{"formula": "Fe₂TiZr₃As₃", "sg": "No. 38", "xc": "PET-OMat-S (machine-learned potential)", "volume [Å³/atom]": 16.5}
{"formula": "LaCu4Ga", "sg": "F-43m", "xc": "r2SCAN", "volume [Å³/atom]": 15.8}